First-principles data

1. TaTeO5 (P1, No. 1): r2SCAN nonpolar reference energy per atom above the polar state 74.2 meV per atom